Values from experiment

As measured, Ag is found to have a Sommerfeld coefficient of 0.66 mJ/(mol K²).
As measured, Mo0.95Re0.05 (Im-3m, bcc) is found to have a Sommerfeld coefficient of 2.2 mJ/(mol K²).
La (α) was studied experimentally, and its Sommerfeld coefficient equals 9.45 mJ/(mol K²).
YMo6S7 (Chevrel) was studied experimentally, and its Sommerfeld coefficient equals 34 mJ/(mol K²).
As measured, CeSi1.85 (extrapolated from above magnetic ordering) is found to have a Sommerfeld coefficient of 269.6 mJ/(mol K²).
KFe2As2 was studied experimentally, and its Sommerfeld coefficient equals 93 mJ/(mol K²).
Bi2Te3 (R-3m, uncertainty ±0.37, fitted below 2.3 K) was studied experimentally, and its Sommerfeld coefficient equals 0.84 mJ/(mol K²).
NbC (nearly stoichiometric composition) was studied experimentally, and its Sommerfeld coefficient equals 2.84 mJ/(mol K²).
As measured, UPd2Al3 (ordered state) is found to have a Sommerfeld coefficient of 150 mJ/(mol K²).
Co was studied experimentally, and its Sommerfeld coefficient equals 4.75 mJ/(mol K²).
UPd2Al3 was studied experimentally, and its Sommerfeld coefficient equals 145.2 mJ/(mol K²).
CeIr3B2 was studied experimentally, and its Sommerfeld coefficient equals 43.98 mJ/(mol K²).
As measured, CeIn3 (Pm-3m, AuCu3 type, same value below and above the Néel temperature) is found to have a Sommerfeld coefficient of 140 mJ/(mol K²).
TaC0.83 was studied experimentally, and its Sommerfeld coefficient equals 2.1 mJ/(mol K²).
As measured, Rb is found to have a Sommerfeld coefficient of 2.63 mJ/(mol K²).
As measured, CePt2Si2 (P4/nmm, CaBe2Ge2 type, value reached near 2 K, 2 K) is found to have a Sommerfeld coefficient of 120 mJ/(mol K²).